| Formula | Space group | Method | Remark | Bulk modulus K [GPa] |
|---|---|---|---|---|
| triclinic Y4AlGa3O12 | P-1 | DFT (PBEsol) | - | 196 |
| tetragonal LiZn2GaS4 | I-42m | DFT (r2SCAN) | - | 63 |
| Zr3Au4Sn4 | I-42m | DFT (r2SCAN) | - | 102 |
| tetragonal Ba3Eu3Ca2Mg4 | I4/mmm | MACE-MPA-0 (machine-learned potential) | not the ground state | 16 |
| hexagonal La2PdAl3 | P63/mmc | DFT (r2SCAN) | - | 78 |
| CoRh3Al4 | P4/mmm | DFT (r2SCAN) | - | 206 |
| Co3Ni13 | Amm2 | DFT (r2SCAN) | - | 220 |
| Ag8GaAl4 | Amm2 | DFT (r2SCAN) | - | 103 |